r2SCAN with HSE06 band edges run on maricite-type AgMgO₄V, terbium substituting for silver (remark: further charges may be stable) finished: PL FWHM (300 K, hole capture, initial charge +1) = 0.63 eV
r2SCAN with HSE06 band edges run on rhombohedral Ba₂LaO₆Sb (#148), magnesium substituting for lanthanum finished: luminescence band width at room temperature for capture of an electron by the defect with charge 0 = 0.65 eV